First-principles data

r2SCAN+rVV10 with HSE06 band edges gives rhombohedral Al2O3(0001) with a PbS(111) overlayer a valence band step from Al2O3 to PbS of 3.93 eV and a conduction band step from Al2O3 to PbS of -3.83 eV.

r2SCAN+rVV10 with HSE06 band edges gives cubic PbTiO3(100) with a BaO2(001) overlayer a valence band step from PbTiO3 to BaO2 of 0.14 eV and a conduction band step from PbTiO3 to BaO2 of 1.29 eV.